DFT results

Crystal	Space group	Method	Remark	Result
Al4In4PNAs6	I-42m	DFT (r2SCAN)	-	unit cell volume (Z = 2) 748.5 Å³; volume per atom 23.39 Å³
NiHf4P	P4/mcc	DFT (PBEsol)	-	unit cell volume (12 atoms) 208.4 Å³
Nb2Hf3Sc	P-62m	MACE-MPA-0 (machine-learned potential)	-	unit cell volume (Z = 1) 125.6 Å³
GaPb	I-4m2	PET-OMAD-S (machine-learned potential)	-	unit cell volume (4 atoms) 100.1 Å³
A15 Fe	Pm-3n	DFT (r2SCAN)	-	unit cell volume 95.94 Å³; number of atoms in the cell 8; volume per atom 11.99 Å³
ZnHgTe2	P63mc	PET-OMat-S (machine-learned potential)	-	unit cell volume 265.1 Å³; number of atoms in the cell 8
MoTa15Ag16O48	P1	DFT (r2SCAN)	-	unit cell volume 968.0 Å³; number of atoms in the cell 80
Co3Ir4V	I4/mmm	DFT (r2SCAN)	doubtful	unit cell volume (16 atoms) 205.5 Å³